Computed values

LDA run on CdPb₃S₃Se [R3m] finished: volume of the unit cell (hexagonal axes, Z = 3) = 571.5 Å³
r2SCAN+D3(BJ) run on ZrSe₂O₆ [P-3m1] finished: volume of the unit cell (Z = 1) = 141.4 Å³, volume per atom = 15.71 Å³
PBEsol run on Ga₇P₄As₃ [R3m] finished: volume of the unit cell (hexagonal axes, 42 atoms) = 888.8 Å³
PET-MAD-S 1.6 (machine-learned potential) run on Ti6Al2C [P4/mmm] finished: volume of the unit cell (9 atoms) = 139.3 Å³, volume per atom = 15.47 Å³
PET-OMAD-S (machine-learned potential) run on CaZr₂Ag₂ [I4/mmm] finished: volume of the unit cell (10 atoms) = 231.8 Å³
r2SCAN+D4 run on (S₄)(BBr₄)₂ [C2/m] finished: volume of the unit cell (28 atoms) = 824.6 Å³
r2SCAN run on L10 FeNi finished: volume of the unit cell = 22.32 Å³, number of formula units Z = 1
MACE-MPA-0 (machine-learned potential) run on Ta₃Pd [Pm-3n] finished: volume of the unit cell = 136.3 Å³, number of atoms in the cell = 8, volume per atom = 17.04 Å³
r2SCAN+rVV10 run on V₇Ru [I4/mmm] finished: volume of the unit cell (Z = 2) = 208.9 Å³, volume per atom = 13.05 Å³
r2SCAN run on DyNi₄Si [Cmmm] finished: volume of the unit cell = 158.5 Å³, number of formula units Z = 2
PET-OMAD-S (machine-learned potential) run on CsBiO3 [Pm-3m] finished: volume of the unit cell (Z = 1) = 80.55 Å³
r2SCAN+rVV10 run on Ge₃PO₄F₃ [R3] finished: volume of the unit cell (hexagonal axes) = 494.2 Å³, number of atoms in the cell = 33